LiPdH in P4/mmm by vdW-DF-cx => calculated VBM–CBM gap 0.0 eV